r²SCAN+rVV10 with HSE06 band edges gives a MgPSe₃/WSi₂N₄ van der Waals heterostructure (remark: this method failed a lab check: barrier for holes) a valence band discontinuity ΔE_v (positive if higher in the bottom layer) of 0.883 eV.